Sc5Sn (Cmmm) / r2SCAN / volume of the conventional unit cell (Z = 2) 284.2 Å³
TaCoIr (Pmma) / r2SCAN / volume of the conventional unit cell 168.2 Å³ / number of atoms in the cell 12
Ga2InN3 (R3) / r2SCAN / volume of the conventional unit cell (hexagonal axes) 459.6 Å³ / number of atoms in the cell 36
TiIr3O8 (C2/m) / vdW-DF / volume of the conventional unit cell 268.8 Å³ / number of atoms in the cell 24